Calculated properties

Task: estimate the HSE06 result for Ag2CuAsS4 (space group I-4).
Answer: theoretical direct band gap 1.34 eV